Ca₃Rh₂Zn₉ [Immm] / r2SCAN / avg. Bader vol. (Ca): 13.6 Å^3 / avg. Bader vol. (Rh): 21.3 Å^3 / avg. Bader vol. (Zn): 18.4 Å^3